HSE06 predicts that tetragonal Ga$_2$VO$_4$ (P4$_1$22, No. 91) has a computed band gap of 1.20 eV.
GW (G0W0 from r2SCAN) gives cubic boron monophosphide a computed band gap of 2.14 eV. In the lab, it shows a band gap of 2.0 eV (298 K).